Cs₂LiGaF₆ in Fm3̄m was studied in rev-vdW-DF2, where its volume of the conventional unit cell (Z = 4) equals 636.4 Å³.

RbLiSb₂O₆ in P6₃/mcm was studied in r2SCAN+rVV10, where its unit cell volume equals 314.8 Å³ and its number of formula units Z equals 2.

Within PBE+D3(BJ), AlB₃N₄ in Pmm2 is found to have a unit-cell volume (8 atoms) of 79.60 Å³.

Within DFT-PBE, KBaBi in P63/mmc is found to have a cell volume V (6 atoms) of 250.1 Å³.

Within vdW-DF-cx, magnesium germanium phosphide in P4̄m2 is found to have a unit-cell volume of 88.04 Å³, a number of formula units Z of 1 and a volume per atom of 22.01 Å³.

NiPt₂Sn₄ in R3̄m was studied in DFT-r2SCAN, where its cell volume V (hexagonal axes, 21 atoms) equals 426.7 Å³.

InAl3O6 in Pm was studied in DFT-PBE, where its conventional cell volume (10 atoms) equals 111.5 Å³ and its volume per atom equals 11.15 Å³.

Within DFT-PBE, MoCrNi₂ in P4/mmm (remark: doubtful) is found to have a cell volume V (Z = 1) of 48.89 Å³.